## Zn2Si2As3P in C2, C on P's site, in the growth that favours it most
r²SCAN with HSE06 band edges results
ΔE_f(q = 0) with the Fermi energy at the VBM: 2.30 eV
ΔE_f(q = -1) with the Fermi energy at the VBM: 2.33 eV

## zinc-blende AlAs in F-43m, O on As's site, in the growth that favours it most
r²SCAN with HSE06 band edges results
ΔE_f(q = 0) with the Fermi energy at the VBM: 3.06 eV
ΔE_f(q = -1) with the Fermi energy at the VBM: 4.57 eV

## kesterite-type ZnAg2GeS4, Zn on the Ag site, under growth conditions most conducive to the defect, on the 2a site at (0, 0, 0)
r²SCAN with HSE06 band edges results
remark: further charges may be stable
ΔE_f(q = +1) with the Fermi energy at the VBM: -0.69 eV
ΔE_f(q = -1) with the Fermi energy at the VBM: 3.49 eV
ΔE_f(q = -2) with the Fermi energy at the VBM: 6.03 eV
ΔE_f(q = -3) with the Fermi energy at the VBM: 8.38 eV

## Zn4P6ON12 in I-43m, cubic, vacancy on the N sublattice, at the chemical potentials of the host's decomposition phases
r²SCAN with HSE06 band edges results
remark: further charges may be stable
ΔE_f(q = +1) with the Fermi energy at the VBM: 0.00 eV
ΔE_f(q = 0) with the Fermi energy at the VBM: 3.15 eV
ΔE_f(q = -1) with the Fermi energy at the VBM: 6.00 eV
ΔE_f(q = -2) with the Fermi energy at the VBM: 10.75 eV
ΔE_f(q = -3) with the Fermi energy at the VBM: 15.48 eV

## Ag7TaS6 in Pc, F on S's site, site 2a at 0.94 0.25 0.36, in the growth that favours it most
r²SCAN with HSE06 band edges results
ΔE_f(q = +1) with the Fermi energy at the VBM: 0.06 eV
ΔE_f(q = -1) with the Fermi energy at the VBM: 3.14 eV

## alpha-GeTe in R3m, Si on Te's site, in the growth that favours it most
r²SCAN+rVV10 with HSE06 band edges results
remark: further charges may be stable
ΔE_f(q = 0) with the Fermi energy at the VBM: 1.70 eV
ΔE_f(q = -1) with the Fermi energy at the VBM: 1.70 eV
ΔE_f(q = -2) with the Fermi energy at the VBM: 1.71 eV

## Y2O2Te in I4/mmm, tetragonal, F replacing Te, in the growth limit that most favours this defect
r²SCAN with HSE06 band edges results
ΔE_f(q = +1) with the Fermi energy at the VBM: -1.26 eV
ΔE_f(q = 0) with the Fermi energy at the VBM: 0.35 eV

## B1 SrSe, O replacing Se, in the growth limit that most favours this defect
r²SCAN+rVV10 with HSE06 band edges results
ΔE_f(q = +2) with the Fermi energy at the VBM: 1.66 eV
ΔE_f(q = 0) with the Fermi energy at the VBM: 1.38 eV

## SrGeTeO6 in P312, Cr on Te's site, in the growth that favours it most
r²SCAN with HSE06 band edges results
remark: further charges may be stable
ΔE_f(q = -4) with the Fermi energy at the VBM: 19.82 eV

## wurtzite BeSe in P63mc, Ga on Be's site, in the growth that favours it most
r²SCAN with HSE06 band edges results
ΔE_f(q = +1) with the Fermi energy at the VBM: -0.89 eV
ΔE_f(q = 0) with the Fermi energy at the VBM: 2.02 eV
ΔE_f(q = -1) with the Fermi energy at the VBM: 5.01 eV

## TeSeO4 in Cc, Cl on O's site, site 4a at 0.5 0.25 0.82, in the growth that favours it most
r²SCAN with HSE06 band edges results
ΔE_f(q = +1) with the Fermi energy at the VBM: -0.38 eV
ΔE_f(q = 0) with the Fermi energy at the VBM: 2.11 eV
ΔE_f(q = -1) with the Fermi energy at the VBM: 4.07 eV

## GaLaSr2O5 in Fmmm, orthorhombic, Zr replacing La, in the growth limit that most favours this defect
r²SCAN with HSE06 band edges results
ΔE_f(q = +1) with the Fermi energy at the VBM: -1.55 eV
ΔE_f(q = -1) with the Fermi energy at the VBM: 6.36 eV